DFT results

Boltzmann equation in r2SCAN, with Ga's mass set to 27 predicts that spinel ZnGa2O4 (space group Fd-3m, no. 227) (temperature: 300, grain: 20, mass of: Ga, mass: 27.0) has a mean lattice thermal conductivity in grains of 20 nm at 300 K by the Boltzmann equation in r2SCAN, with one element's mass changed of 7.47 W/(m K).